DFT results

Crystal & Symmetry & Method & Electron density of states mass [m_e] & Effective density of conduction states at 300 K [per cm³] & Distance to the next conduction band [eV] & Hole mass [m_e] & Hole density of states mass [m_e] & Effective density of valence states at 300 K [per cm³] \\
\hline
C$_{11}$H$_7$ClO$_3$ & P$\bar{1}$ & r2SCAN+rVV10 & 14 & 1.3e+21 & 0.09 & 10 & 6.7 & 4.4e+20 \\